Computed values

At the HSEsol level, cubic GdIn3 [Pm-3m] shows a unit cell volume of 96.56 Å³ and a number of atoms in the cell of 4.